r²SCAN gives Li<sub>3</sub>CuF<sub>7</sub> (Cm, #8) an electric field gradient V<sub>zz</sub> at Cu of -9.19 ×10²¹ V/m², an EFG asymmetry parameter η at the Cu site of 0.02, a Cu quadrupolar coupling magnitude of 48.9 MHz and a maximum copper nuclear quadrupole resonance (NQR) frequency of 24.4 MHz. r²SCAN predicts that SrAu<sub>3</sub>In<sub>4</sub> (P4/mmm, #123) has an electric field gradient V<sub>zz</sub> at Sr of 4.87 ×10²¹ V/m², an EFG asymmetry parameter η at the Sr site of 0.00, a Sr quadrupolar coupling magnitude of 35.9 MHz, a maximum strontium nuclear quadrupole resonance (NQR) frequency of 5.99 MHz, an electric field gradient V<sub>zz</sub> at In of 2.20 ×10²¹ V/m² and an EFG asymmetry parameter η at the In site of 0.69. r²SCAN gives Fe<sub>4</sub>Ni<sub>7</sub>Rh (P-1, #2) an electric field gradient V<sub>zz</sub> at Rh of -1.69 ×10²¹ V/m² and an EFG asymmetry parameter η at the Rh site of 0.95. r²SCAN predicts that Ni<sub>4</sub>PtAl (C2/m, #12) has an electric field gradient V<sub>zz</sub> at Al of 0.84 ×10²¹ V/m², an EFG asymmetry parameter η at the Al site of 0.17, an Al quadrupolar coupling magnitude of 2.99 MHz and a maximum aluminum nuclear quadrupole resonance (NQR) frequency of 0.892 MHz. r2SCAN+rVV10 predicts that K<sub>3</sub>SnGe<sub>2</sub>Br<sub>9</sub> (P-3m1, #164) has an electric field gradient V<sub>zz</sub> at Sn of -1.30 ×10²¹ V/m², an EFG asymmetry parameter η at the Sn site of 0.00, an electric field gradient V<sub>zz</sub> at Ge of -0.044 ×10²¹ V/m², an EFG asymmetry parameter η at the Ge site of 0.00, a Ge quadrupolar coupling magnitude of 0.207 MHz and a maximum germanium nuclear quadrupole resonance (NQR) frequency of 0.035 MHz. r2SCAN+rVV10 predicts that C<sub>2</sub>HO<sub>2</sub>Br<sub>3</sub> (C2/c, #15) has an electric field gradient V<sub>zz</sub> at H of 2.53 ×10²¹ V/m², an EFG asymmetry parameter η at the H site of 0.14, a H quadrupolar coupling magnitude of 0.175 MHz and a maximum hydrogen nuclear quadrupole resonance (NQR) frequency of 0.137 MHz. r2SCAN+rVV10 predicts that SrPdBi (P6<sub>3</sub>/mmc, #194) has an electric field gradient V<sub>zz</sub> at Sr of -0.83 ×10²¹ V/m², an EFG asymmetry parameter η at the Sr site of 0.00, a Sr quadrupolar coupling magnitude of 6.11 MHz, a maximum strontium nuclear quadrupole resonance (NQR) frequency of 1.02 MHz, an electric field gradient V<sub>zz</sub> at Pd of 3.74 ×10²¹ V/m² and an EFG asymmetry parameter η at the Pd site of 0.00. r2SCAN+U+rVV10 predicts that fresnoite-type (NH<sub>4</sub>)<sub>2</sub>V<sub>3</sub>O<sub>8</sub> has an electric field gradient V<sub>zz</sub> at N of -0.55 ×10²¹ V/m², an EFG asymmetry parameter η at the N site of 0.22, a N quadrupolar coupling magnitude of 0.272 MHz and a maximum nitrogen nuclear quadrupole resonance (NQR) frequency of 0.219 MHz. r²SCAN gives Lu<sub>3</sub>Ru<sub>2</sub>Hg (P4/mmm, #123) an electric field gradient V<sub>zz</sub> at Ru of 3.72 ×10²¹ V/m², an EFG asymmetry parameter η at the Ru site of 0.00, a Ru quadrupolar coupling magnitude of 41.4 MHz and a maximum ruthenium nuclear quadrupole resonance (NQR) frequency of 12.4 MHz. r²SCAN gives CaAu2Zn2In (P-3m1) an electric field gradient V<sub>zz</sub> at Ca of -0.31 ×10²¹ V/m², an EFG asymmetry parameter η at the Ca site of 0.00, a Ca quadrupolar coupling magnitude of 0.305 MHz, a maximum calcium nuclear quadrupole resonance (NQR) frequency of 0.065 MHz, an electric field gradient V<sub>zz</sub> at Zn of 7.44 ×10²¹ V/m² and an EFG asymmetry parameter η at the Zn site of 0.00. r²SCAN predicts that pyrochlore Tm<sub>2</sub>Ti<sub>2</sub>O<sub>7</sub> has an electric field gradient V<sub>zz</sub> at Ti of 5.17 ×10²¹ V/m², an EFG asymmetry parameter η at the Ti site of 0.00, a Ti quadrupolar coupling magnitude of 30.9 MHz and a maximum titanium nuclear quadrupole resonance (NQR) frequency of 6.61 MHz. r²SCAN predicts that Sc<sub>3</sub>Ag<sub>2</sub>Ga<sub>4</sub> (C2/m, #12) has an electric field gradient V<sub>zz</sub> at Ag of 13.0 ×10²¹ V/m² and an EFG asymmetry parameter η at the Ag site of 0.03. r²SCAN gives Y<sub>2</sub>W<sub>3</sub>Si<sub>4</sub> (P2<sub>1</sub>/c, #14) an electric field gradient V<sub>zz</sub> at Y of 3.26 ×10²¹ V/m² and an EFG asymmetry parameter η at the Y site of 0.55. r²SCAN predicts that ZrPd6In5 (Immm) has an electric field gradient V<sub>zz</sub> at Zr of 2.97 ×10²¹ V/m², an EFG asymmetry parameter η at the Zr site of 0.03, a Zr quadrupolar coupling magnitude of 12.6 MHz and a maximum zirconium nuclear quadrupole resonance (NQR) frequency of 3.79 MHz. r²SCAN predicts that SrAg<sub>2</sub>TeO<sub>6</sub> (P2<sub>1</sub>/c, #14) has an electric field gradient V<sub>zz</sub> at Te of 10.1 ×10²¹ V/m² and an EFG asymmetry parameter η at the Te site of 0.36. r²SCAN predicts that HfPdGa (P-62c, #190) has an electric field gradient V<sub>zz</sub> at Hf of 11.2 ×10²¹ V/m², an EFG asymmetry parameter η at the Hf site of 0.82, a Hf quadrupolar coupling magnitude of 912 MHz, a maximum hafnium nuclear quadrupole resonance (NQR) frequency of 181 MHz, an electric field gradient V<sub>zz</sub> at Ga of -3.71 ×10²¹ V/m² and an EFG asymmetry parameter η at the Ga site of 0.94. r2SCAN+U predicts that Li<sub>2</sub>Mn<sub>3</sub>F<sub>8</sub> (P-1, #2) has an electric field gradient V<sub>zz</sub> at Li of 0.086 ×10²¹ V/m², an EFG asymmetry parameter η at the Li site of 0.58, a Li quadrupolar coupling magnitude of 0.083 MHz and a maximum lithium nuclear quadrupole resonance (NQR) frequency of 0.044 MHz. r²SCAN predicts that RbBiO2 (C2/c) has an electric field gradient V<sub>zz</sub> at Rb of -5.61 ×10²¹ V/m², an EFG asymmetry parameter η at the Rb site of 0.70, a Rb quadrupolar coupling magnitude of 18.1 MHz, a maximum rubidium nuclear quadrupole resonance (NQR) frequency of 9.75 MHz, an electric field gradient V<sub>zz</sub> at Bi of -64.6 ×10²¹ V/m² and an EFG asymmetry parameter η at the Bi site of 0.89. r²SCAN gives Ag6HgF12 (R-3) an electric field gradient V<sub>zz</sub> at Ag of -8.53 ×10²¹ V/m². r²SCAN gives Mn2Sb3 (R-3c) an electric field gradient V<sub>zz</sub> at Mn of -0.48 ×10²¹ V/m², an EFG asymmetry parameter η at the Mn site of 0.00, a Mn quadrupolar coupling magnitude of 3.86 MHz, a maximum manganese nuclear quadrupole resonance (NQR) frequency of 1.16 MHz, an electric field gradient V<sub>zz</sub> at Sb of 24.2 ×10²¹ V/m² and an EFG asymmetry parameter η at the Sb site of 0.26. r2SCAN+rVV10 gives Rb2LiInAs2 (Ibam) an electric field gradient V<sub>zz</sub> at Rb of -1.33 ×10²¹ V/m², an EFG asymmetry parameter η at the Rb site of 0.51, a Rb quadrupolar coupling magnitude of 4.29 MHz, a maximum rubidium nuclear quadrupole resonance (NQR) frequency of 2.23 MHz, an electric field gradient V<sub>zz</sub> at Li of 0.08 ×10²¹ V/m² and an EFG asymmetry parameter η at the Li site of 0.88. r²SCAN predicts that HfMnAl<sub>2</sub> (P4/mmm, #123) has an electric field gradient V<sub>zz</sub> at Hf of 9.62 ×10²¹ V/m², an EFG asymmetry parameter η at the Hf site of 0.30, a Hf quadrupolar coupling magnitude of 784 MHz, a maximum hafnium nuclear quadrupole resonance (NQR) frequency of 166 MHz, an electric field gradient V<sub>zz</sub> at Mn of 6.36 ×10²¹ V/m² and an EFG asymmetry parameter η at the Mn site of 0.07. r²SCAN gives MnPd<sub>9</sub>Sb<sub>2</sub> (P4/mmm, #123) an electric field gradient V<sub>zz</sub> at Mn of 0.82 ×10²¹ V/m², an EFG asymmetry parameter η at the Mn site of 0.00, a Mn quadrupolar coupling magnitude of 6.56 MHz, a maximum manganese nuclear quadrupole resonance (NQR) frequency of 1.97 MHz, an electric field gradient V<sub>zz</sub> at Sb of 0.37 ×10²¹ V/m² and an EFG asymmetry parameter η at the Sb site of 0.00. r2SCAN+rVV10 predicts that Cd<sub>2</sub>BeBr<sub>6</sub> (C2/c, #15) has an electric field gradient V<sub>zz</sub> at Cd of 8.80 ×10²¹ V/m², an EFG asymmetry parameter η at the Cd site of 0.88, an electric field gradient V<sub>zz</sub> at Be of 0.081 ×10²¹ V/m², an EFG asymmetry parameter η at the Be site of 0.21, a Be quadrupolar coupling magnitude of 0.104 MHz and a maximum beryllium nuclear quadrupole resonance (NQR) frequency of 0.052 MHz. r²SCAN gives Sr<sub>4</sub>Ca<sub>5</sub> (I4/mmm, #139) an electric field gradient V<sub>zz</sub> at Sr of -0.16 ×10²¹ V/m², an EFG asymmetry parameter η at the Sr site of 0.94, a Sr quadrupolar coupling magnitude of 1.16 MHz and a maximum strontium nuclear quadrupole resonance (NQR) frequency of 0.180 MHz. r²SCAN gives HfGe (Pnma, #62) an electric field gradient V<sub>zz</sub> at Hf of -4.33 ×10²¹ V/m², an EFG asymmetry parameter η at the Hf site of 0.09, a Hf quadrupolar coupling magnitude of 353 MHz, a maximum hafnium nuclear quadrupole resonance (NQR) frequency of 75.6 MHz, an electric field gradient V<sub>zz</sub> at Ge of -6.41 ×10²¹ V/m² and an EFG asymmetry parameter η at the Ge site of 0.85. r²SCAN gives Ni<sub>6</sub>Cu<sub>5</sub>Si (Cmmm, #65) an electric field gradient V<sub>zz</sub> at Si of -0.47 ×10²¹ V/m² and an EFG asymmetry parameter η at the Si site of 0.76. r²SCAN gives Zr<sub>3</sub>Pt<sub>2</sub>CuAl<sub>3</sub> (P-62m, #189) an electric field gradient V<sub>zz</sub> at Zr of 6.65 ×10²¹ V/m², an EFG asymmetry parameter η at the Zr site of 0.90, a Zr quadrupolar coupling magnitude of 28.3 MHz, a maximum zirconium nuclear quadrupole resonance (NQR) frequency of 7.62 MHz and an EFG asymmetry parameter η at the Cu site of 0.00. r²SCAN gives LaFe<sub>5</sub>Al<sub>7</sub> (Imm2, #44) an electric field gradient V<sub>zz</sub> at La of 9.47 ×10²¹ V/m², an EFG asymmetry parameter η at the La site of 0.41, a La quadrupolar coupling magnitude of 47.2 MHz and a maximum lanthanum nuclear quadrupole resonance (NQR) frequency of 9.94 MHz. r²SCAN predicts that Hf<sub>2</sub>MnPd (P4/mmm, #123) has an electric field gradient V<sub>zz</sub> at Hf of 2.60 ×10²¹ V/m², an EFG asymmetry parameter η at the Hf site of 0.00, a Hf quadrupolar coupling magnitude of 212 MHz, a maximum hafnium nuclear quadrupole resonance (NQR) frequency of 45.5 MHz, an electric field gradient V<sub>zz</sub> at Mn of 2.33 ×10²¹ V/m² and an EFG asymmetry parameter η at the Mn site of 0.00. r²SCAN predicts that Mg<sub>6</sub>In<sub>2</sub>Sn (P4<sub>2</sub>/mnm, #136) has an electric field gradient V<sub>zz</sub> at In of 2.88 ×10²¹ V/m², an EFG asymmetry parameter η at the In site of 0.15, an In quadrupolar coupling magnitude of 53.8 MHz, a maximum indium nuclear quadrupole resonance (NQR) frequency of 8.96 MHz, an electric field gradient V<sub>zz</sub> at Sn of -10.8 ×10²¹ V/m² and an EFG asymmetry parameter η at the Sn site of 0.52. r²SCAN predicts that Yb<sub>2</sub>Ni<sub>21</sub>B<sub>6</sub> (Fm-3m, #225) has an electric field gradient V<sub>zz</sub> at Yb of 0.00 ×10²¹ V/m², an electric field gradient V<sub>zz</sub> at B of 0.20 ×10²¹ V/m², an EFG asymmetry parameter η at the B site of 0.00, a B quadrupolar coupling magnitude of 0.200 MHz and a maximum boron nuclear quadrupole resonance (NQR) frequency of 0.100 MHz.